Computed values

CrNNb (#129) / PET-OMat-S (machine-learned potential) / conventional cell volume 68.08 Å³ / number of formula units Z 2